r2SCAN+rVV10 run on Li2CdSnS4 (space group Pmn21) finished: theoretical density = 3.45 g/cm3, ΔE vs. competing phases = -12 meV per atom, crystal binding energy relative to isolated atoms = 3.55 eV/atom
DFT-LDA run on tetragonal Mn2B (space group I4/mcm) finished: E_f = -0.50 eV/atom [observed: formation enthalpy -91.6 kJ/mol, or -0.316 eV/atom (tetragonal, 298 K)]
r2SCAN+rVV10, for the best-conducting or the mean polarisation run on OsO2F (space group Imma) finished: Epl of the lowest plasmon mode (best-conducting or average polarization) = 3.07 eV
HSE06+D3 run on monoclinic InSb2Se4Br (space group C2/m) finished: magnetic moment = 0.00 μB per atom
r²SCAN run on cubic CaPd3H (space group Pm-3m) finished: theoretical E_gap = 0.00 eV
r²SCAN run on cubic Co3SnN (space group Pm-3m) finished: E_f = 0.11 eV/atom
r2SCAN+rVV10 with independent particles and HSE06's gap, where absorption reaches 1 per μm run on orthorhombic CsBr4Cl (space group Cmcm) (remark: by direct transitions alone, 0.42 eV above the indirect gap) finished: optical absorption edge taken at α = 1 μm⁻¹ = 3.47 eV
DFT-LDA run on tetragonal Ag2InGa (space group P4/mmm) (remark: doubtful) finished: average electron speed at the Fermi level = 11.45 10⁵ m/s
PET-OMAD-S (machine-learned potential) run on hexagonal MoZr3N4 (space group P-6m2) (remark: without LO-TO splitting) finished: highest Γ-point phonon frequency = 621 cm-1
PET-OMAD, anharmonic (SCPH), at 300 K (on a structure that the potential relaxed and DFT didn't) run on hexagonal KMgBr3 (space group P63/m), temperature: 300 finished: volume at room temperature from SCPH with a machine-learned potential = 31.40 Å³ per atom
r2SCAN+rVV10 run on orthorhombic Be2NF (space group Pmmn) finished: E_f = -1.99 eV/atom
r2SCAN+D4 run on Lu(OH)3 (space group P1) finished: theoretical E_gap = 5.14 eV